Within MACE-MPA-0 (machine-learned potential), Rb₂Sc₂F₄Br₃Cl [I4mm, #107] is found to have a unit cell volume (Z = 2) of 618.1 Å³ and a volume per atom of 25.75 Å³.